First-principles data

Ni3CoTe8 (space group Pmma) by r2SCAN meta-GGA => magnetic moment per atom 0.00 μ_B/atom
Ru₂FeZrB₂ (space group P6̄m2, No. 187) by r2SCAN meta-GGA => magnetic moment per atom 0.00 μ_B/atom